Simulation summary

DFT-r2SCAN run on MgZr4Co2In4 (P2/m) finished: energy above hull = 39 meV/atom, cohesive energy = 4.30 eV/atom, states at Fermi level = 0.52 per eV per atom, unenhanced Sommerfeld coefficient = 13.5 mJ/(mol K²), density = 7.17 g/cm³
DFT-r2SCAN run on orthorhombic CaZnGa2 (Cmcm) finished: energy above hull = 74 meV/atom, cohesive energy = 2.72 eV/atom, states at Fermi level = 0.32 per eV per atom, unenhanced Sommerfeld coefficient = 3.04 mJ/(mol K²), density = 5.28 g/cm³
DFT-r2SCAN run on Zn-alloyed Cu3Sn (Zn site fraction 6/30 on the Cu sublattice) (remark: it fails the test of stability) finished: volume change on forming from the elements = -7.95 %, heat of formation = 0.0189 eV/atom, energy above competing phases = 0.077 eV/atom
PBEsol+DMFT run on T′-La2CuO4 (I4/mmm) finished: electronic heat capacity coefficient γ = 2.674 mJ/(mol K²)
DFT-r2SCAN run on cubic La6Sn2N (Fm-3m) finished: energy above hull = 80 meV/atom, cohesive energy = 4.68 eV/atom, states at Fermi level = 0.86 per eV per atom, unenhanced Sommerfeld coefficient = 18.18 mJ/(mol K²), density = 6.71 g/cm³, formation energy with spin-orbit coupling = -0.804 eV/atom
PBEsol+DMFT run on trigonal In3Au2Co2Sb3 (P3m1) finished: electronic heat capacity coefficient γ = 17.31 mJ/(mol K²)
PBEsol+DMFT run on tetragonal MgPt4PdSb (P4/mmm), biaxially strained by +0.75% in the (001) plane finished: electronic heat capacity coefficient γ = 5.285 mJ/(mol K²)
r²SCAN+rVV10 run on a-Si0.53Y0.24Zr0.23O1.144N0.49 (remark: a learned potential made the glass) finished: vibrational entropy at 300 K = 1.92 k_B per atom, zero-point energy = 87.7 meV/atom
PBEsol+DMFT run on TaVPt6 (Cmmm), +2.4% biaxial strain in the (001) plane finished: electronic heat capacity coefficient γ = 17.120 mJ/(mol K²)
DFT-r2SCAN run on monoclinic KHC3O2 (P21/c) finished: vibrational entropy (50 K) = 13.3 J/(mol K), vibrational entropy (100 K) = 38.5 J/(mol K), vibrational entropy (200 K) = 81.2 J/(mol K), vibrational entropy (298 K) = 114.8 J/(mol K), vibrational entropy (600 K) = 193.2 J/(mol K), vibrational entropy (1000 K) = 265.3 J/(mol K)
r²SCAN+rVV10 run on amorphous Nb61Si39 oxide (remark: a learned potential made the glass; the cells have voids) finished: vibrational entropy at 300 K = 2.14 k_B per atom, zero-point energy = 83.6 meV/atom
DFT-r2SCAN run on LiBaRh2As2 (P-3m1) finished: energy above hull = 1 meV/atom, cohesive energy = 4.25 eV/atom, states at Fermi level = 0.44 per eV per atom, unenhanced Sommerfeld coefficient = 6.18 mJ/(mol K²), density = 7.09 g/cm³
DFT-r2SCAN run on hexagonal YRh2Ge (P63/mmc) finished: energy above hull = 0.0 meV/atom, cohesive energy = 5.65 eV/atom, states at Fermi level = 0.31 per eV per atom, unenhanced Sommerfeld coefficient = 2.92 mJ/(mol K²), density = 8.90 g/cm³
r²SCAN+rVV10 run on hexagonal In4Se3S (P63mc) finished: vibrational entropy (50 K) = 57.6 J/(mol K), vibrational entropy (100 K) = 132.8 J/(mol K), vibrational entropy (200 K) = 244.8 J/(mol K), vibrational entropy (298 K) = 319.2 J/(mol K), vibrational entropy (600 K) = 455.2 J/(mol K), vibrational entropy (1000 K) = 556.0 J/(mol K)
first-order quasi-harmonic phonons in HSE06 (with r²SCAN's k-mesh correction) run on monoclinic GaAl2N3 (Cm) finished: Reuss bulk modulus at 300 K by HSE06 = 202.6 GPa, mean linear thermal expansion from 300 to 1000 K by HSE06 = 4.9 10⁻⁶/K, mean linear thermal expansion at 300 K by HSE06 = 3.2 10⁻⁶/K, mean Grüneisen parameter at 300 K by HSE06 = 0.79, heat capacity at constant pressure at 300 K by HSE06 = 95.4 J/(mol K), thermal pressure coefficient at 300 K by HSE06 = 1.93 MPa/K
PBEsol+DMFT run on cubic LiNi7 (Fm-3m), at the lattice parameters of PtNi7 finished: electronic heat capacity coefficient γ = 134.56 mJ/(mol K²)
DFT-r2SCAN run on tetragonal LiBa4CuO4(CO3)2 (I-42m) finished: vibrational entropy (50 K) = 43 J/(mol K), vibrational entropy (100 K) = 139 J/(mol K), vibrational entropy (200 K) = 304 J/(mol K), vibrational entropy (298 K) = 428 J/(mol K), vibrational entropy (600 K) = 686 J/(mol K), vibrational entropy (1000 K) = 898 J/(mol K)
PBEsol+DMFT run on tetragonal Co3PtNi2 (I41/amd), biaxially strained by +2.4% in the (001) plane finished: electronic heat capacity coefficient γ = 167.46 mJ/(mol K²)
DFT-r2SCAN run on cubic Nd3Ga (Pm-3m) finished: energy above hull = 73 meV/atom, states at Fermi level = 1.30 per eV per atom, unenhanced Sommerfeld coefficient = 12.24 mJ/(mol K²), density = 7.32 g/cm³
DFT-r2SCAN run on Co2RhPt (I4/mmm) finished: energy above hull = 22 meV/atom, cohesive energy = 5.21 eV/atom, states at Fermi level = 0.73 per eV per atom, unenhanced Sommerfeld coefficient = 6.88 mJ/(mol K²), density = 13.18 g/cm³, formation energy with spin-orbit coupling = -0.066 eV/atom
PET-OMAD-S (machine-learned potential) run on hexagonal LaZrB4 (P6/mmm) finished: entropy at 298.15 K = 82.98 J/(mol K)
PBEsol+DMFT run on rhombohedral MoNi4 (R-3m) finished: electronic heat capacity coefficient γ = 62.80 mJ/(mol K²)
DFT-r2SCAN run on Mg4Zn2Al (R-3m) finished: energy above hull = 94 meV/atom, cohesive energy = 1.90 eV/atom, states at Fermi level = 0.37 per eV per atom, unenhanced Sommerfeld coefficient = 6.02 mJ/(mol K²), density = 3.11 g/cm³
DFT-r2SCAN run on monoclinic HfRhP (P21/m) finished: energy above hull = 16 meV/atom, cohesive energy = 6.37 eV/atom, states at Fermi level = 0.25 per eV per atom, unenhanced Sommerfeld coefficient = 1.77 mJ/(mol K²), density = 11.54 g/cm³, formation energy with spin-orbit coupling = -1.300 eV/atom
r²SCAN+rVV10 run on orthorhombic SrCaZnSbP (Cmc21) finished: isochoric heat capacity (50 K) = 45.0 J/(mol K), isochoric heat capacity (100 K) = 86.0 J/(mol K), isochoric heat capacity (200 K) = 111.5 J/(mol K), isochoric heat capacity (298 K) = 118.5 J/(mol K), isochoric heat capacity (600 K) = 123.0 J/(mol K), isochoric heat capacity (1000 K) = 124.0 J/(mol K)
DFT-r2SCAN run on monoclinic Ag7Te3S (Cm) finished: energy above hull = 49 meV/atom, cohesive energy = 2.77 eV/atom, states at Fermi level = 0.38 per eV per atom, unenhanced Sommerfeld coefficient = 9.8 mJ/(mol K²), density = 7.28 g/cm³, formation energy with spin-orbit coupling = -0.052 eV/atom
DFT-r2SCAN run on hexagonal Ti6CrBi2 (P-62m) finished: energy above hull = 77 meV/atom, cohesive energy = 4.12 eV/atom, states at Fermi level = 0.73 per eV per atom, unenhanced Sommerfeld coefficient = 15.39 mJ/(mol K²), density = 7.43 g/cm³, formation energy with spin-orbit coupling = -0.077 eV/atom
DFT-r2SCAN run on cubic NiZr6Cl15 (Im-3m) finished: vibrational entropy (50 K) = 79 J/(mol K), vibrational entropy (100 K) = 246 J/(mol K), vibrational entropy (200 K) = 530 J/(mol K), vibrational entropy (298 K) = 726 J/(mol K), vibrational entropy (600 K) = 1096 J/(mol K), vibrational entropy (1000 K) = 1373 J/(mol K)
DFT-r2SCAN run on Ca2AgNiN2 (Pmmm) finished: energy above hull = 127 meV/atom, cohesive energy = 4.13 eV/atom, states at Fermi level = 0.21 per eV per atom, unenhanced Sommerfeld coefficient = 2.94 mJ/(mol K²), density = 4.76 g/cm³
DFT-r2SCAN run on rhombohedral Hf3Co8Cu (R3m) finished: energy above hull = 38 meV/atom, cohesive energy = 5.27 eV/atom, states at Fermi level = 0.94 per eV per atom, unenhanced Sommerfeld coefficient = 26.8 mJ/(mol K²), density = 11.28 g/cm³, formation energy with spin-orbit coupling = -0.208 eV/atom
DFT-r2SCAN run on Sc4MoAl3 (I4/mmm) finished: energy above hull = 20 meV/atom, cohesive energy = 4.44 eV/atom, states at Fermi level = 0.39 per eV per atom, unenhanced Sommerfeld coefficient = 7.28 mJ/(mol K²), density = 3.88 g/cm³
DFT-r2SCAN run on hexagonal BaSn3 (P63/mmc) finished: isochoric heat capacity (50 K) = 64.4 J/(mol K), isochoric heat capacity (100 K) = 88.4 J/(mol K), isochoric heat capacity (200 K) = 96.8 J/(mol K), isochoric heat capacity (298 K) = 98.4 J/(mol K), isochoric heat capacity (600 K) = 99.6 J/(mol K), isochoric heat capacity (1000 K) = 99.6 J/(mol K)